When Al3B3N5As (Cm) is calculated with r2SCAN+D3(BJ), the mean distance from the As site to its 3 nearest neighbours is 1.976 Å.